First-principles data

Q: What does HSE give for TiBr2F in Immm?
A: The sizes of the largest moments within atomic spheres (Ti) is 0.68 μB.

Task: estimate the r²SCAN result for the calcium palladium antimonide Ca2Pd2Sb in Fdd2.
Answer: density 5.97 g/cm³, energy above competing phases 71 meV/atom, cohesive energy 3.86 eV/atom and states at Fermi level 0.58 per eV per atom